Computed values

| Formula | Space group | Functional | Remark | Result |
|---|---|---|---|---|
| NiSiO3 | R-3, no. 148 | PBEsol | - | unit cell volume (hexagonal axes, 30 atoms) 260.1 Å³ |
| sinoite (Si2N2O) | - | r²SCAN+rVV10 | - | volume of the conventional unit cell (20 atoms) 235.6 Å³ |
| TiGeAs | P4/nmm, no. 129 | r2SCAN | - | volume of the conventional unit cell 99.48 Å³; number of atoms in the cell 6 |
| CsCaSbCl6 | P312 | PBEsol | - | cell volume (Z = 1) 319.4 Å³ |
| wurtzite ZnTe | P63mc, no. 186 | PET-MAD-S 1.6 (machine-learned potential) | - | unit cell volume 114.1 Å³; number of atoms in the cell 4 |
| KCu3PtO6 | R-3m | r2SCAN | - | unit-cell volume (hexagonal axes) 576.2 Å³; number of atoms in the cell 33; volume per atom 17.46 Å³ |
| Cu2BiLaO2Te2 | P4mm, no. 99 | MACE-MPA-0 (machine-learned potential) | - | unit cell volume (Z = 1) 162.4 Å³ |
| Zr-Co-Ni-Bi compound Zr2CoNiBi2 | P-4m2, no. 115 | PBEsol | - | unit cell volume 117.1 Å³; number of atoms in the cell 6; volume per atom 19.52 Å³ |
| Al-Nb-Co compound AlNbCo6 | P4/mmm, no. 123 | SevenNet-l3i5 (machine-learned potential) | - | cell volume V (8 atoms) 94.69 Å³ |
| CaGeF6 | R-3 | r2SCAN | doubtful: two programs disagree under PBEsol | cell volume (hexagonal axes) 343.9 Å³; number of atoms in the cell 24; volume per atom 14.33 Å³ |
| CdSiCTe | P3m1 | MACE-MPA-0 (machine-learned potential) | - | volume of the conventional unit cell (Z = 1) 89.36 Å³ |
| K2CuNbS4 | Fddd | MS2 | - | volume of the unit cell (Z = 8) 1698 Å³ |
| ScTiP2 (scandium titanium phosphide) | R-3m, no. 166 | PBEsol | - | conventional cell volume (hexagonal axes) 196.4 Å³; number of atoms in the cell 12 |
| Ca-Y-Ni compound CaYNi4 | F-43m, no. 216 | r2SCAN | - | volume of the unit cell 359.8 Å³; number of formula units Z 4; volume per atom 14.99 Å³ |
| LaLu3O6 | R3 | SevenNet-0 (machine-learned potential) | - | volume of the unit cell (hexagonal axes, 30 atoms) 434.9 Å³ |
| CuAu-ordered AlCuSe2 | - | LDA | - | unit cell volume (4 atoms) 80.62 Å³; volume per atom 20.16 Å³ |